Computed values

| crystal | symmetry | theory | result |
|---|---|---|---|
| K<sub>4</sub>PN<sub>3</sub> | R3 | r²SCAN+rVV10 | change of the mean refractive index with pressure 2.31 10⁻³ per GPa; largest stress-optic coefficient 15.1 per TPa; largest acousto-optic figure of merit for longitudinal sound 1.30 10⁻¹⁵ s³/kg; largest Brillouin figure n⁷p²/ρv 76.1 10⁻⁹ m² s/kg |
| BaAl2TeI6 | P1 | r²SCAN+rVV10 | change of the mean refractive index with pressure 118.43 10⁻³ per GPa; largest stress-optic coefficient 51.12 per TPa; largest acousto-optic figure of merit for longitudinal sound 410.3 10⁻¹⁵ s³/kg; largest Brillouin figure n⁷p²/ρv 1302.8 10⁻⁹ m² s/kg |
| brannerite-type CdV2O6 | C2/m | r²SCAN+rVV10 | change of the mean refractive index with pressure 12.09 10⁻³ per GPa; largest stress-optic coefficient 18.98 per TPa; largest acousto-optic figure of merit for longitudinal sound 32.08 10⁻¹⁵ s³/kg; largest Brillouin figure n⁷p²/ρv 1793 10⁻⁹ m² s/kg |
| MgIn2Te4 | I-4 | r²SCAN+rVV10 | change of the mean refractive index with pressure 45.47 10⁻³ per GPa; largest stress-optic coefficient 25.7 per TPa; largest acousto-optic figure of merit for longitudinal sound 123.48 10⁻¹⁵ s³/kg; largest Brillouin figure n⁷p²/ρv 2328.8 10⁻⁹ m² s/kg |
| caesium dichloroiodide | R-3m | r²SCAN+rVV10 | change of the mean refractive index with pressure 49.10 10⁻³ per GPa; largest stress-optic coefficient 33.25 per TPa; largest acousto-optic figure of merit for longitudinal sound 71.1 10⁻¹⁵ s³/kg; largest Brillouin figure n⁷p²/ρv 925.4 10⁻⁹ m² s/kg |
| Zn<sub>4</sub>TeBr<sub>6</sub> | F-43m | r2SCAN | change of the mean refractive index with pressure 26.47 10⁻³ per GPa; largest stress-optic coefficient 39.87 per TPa; largest acousto-optic figure of merit for longitudinal sound 23.06 10⁻¹⁵ s³/kg; largest Brillouin figure n⁷p²/ρv 281.1 10⁻⁹ m² s/kg |
| Tl4SnS4 | P21/c | r²SCAN+rVV10 | change of the mean refractive index with pressure 94.31 10⁻³ per GPa; largest stress-optic coefficient 47.21 per TPa; largest acousto-optic figure of merit for longitudinal sound 359.4 10⁻¹⁵ s³/kg; largest Brillouin figure n⁷p²/ρv 4206.2 10⁻⁹ m² s/kg |
| Tl<sub>4</sub>HgBr<sub>6</sub> | P4/mnc | r²SCAN+rVV10 | change of the mean refractive index with pressure 64.52 10⁻³ per GPa; largest stress-optic coefficient 54 per TPa; largest acousto-optic figure of merit for longitudinal sound 222.46 10⁻¹⁵ s³/kg; largest Brillouin figure n⁷p²/ρv 1166.3 10⁻⁹ m² s/kg |
| RaAsS3 | C2/m | r²SCAN+rVV10 | change of the mean refractive index with pressure 56.16 10⁻³ per GPa; largest acousto-optic figure of merit for longitudinal sound 221.6 10⁻¹⁵ s³/kg; largest Brillouin figure n⁷p²/ρv 2059 10⁻⁹ m² s/kg |
| Rb2O2 | Immm | r²SCAN+rVV10 | change of the mean refractive index with pressure 10.40 10⁻³ per GPa; largest stress-optic coefficient 9.5 per TPa; largest acousto-optic figure of merit for longitudinal sound 5.57 10⁻¹⁵ s³/kg; largest Brillouin figure n⁷p²/ρv 99.4 10⁻⁹ m² s/kg |
| perovskite BiRhO<sub>3</sub> | - | r2SCAN | change of the mean refractive index with pressure -7.53 10⁻³ per GPa; largest stress-optic coefficient 36.73 per TPa; largest acousto-optic figure of merit for longitudinal sound 64.93 10⁻¹⁵ s³/kg; largest Brillouin figure n⁷p²/ρv 689.3 10⁻⁹ m² s/kg |
| CaHSI | Ima2 | r²SCAN+rVV10 | change of the mean refractive index with pressure 41.59 10⁻³ per GPa; largest stress-optic coefficient 6.86 per TPa; largest acousto-optic figure of merit for longitudinal sound 42.6 10⁻¹⁵ s³/kg; largest Brillouin figure n⁷p²/ρv 546.7 10⁻⁹ m² s/kg |